DFT results

* tetragonal GaNb5B2 (I4/mcm): r²SCAN ħω_p 2.65 eV, vF,rms 2.85 ×10⁵ m/s, λ × ρ0 21.4 ×10⁻¹⁶ Ω m², min. plasma freq. 2.26 eV, plasma frequency along the direction where it is highest 2.82 eV, product of bulk resistivity and mean free path (ρ0λ) along the optimal axis 19.4 ×10⁻¹⁶ Ω m²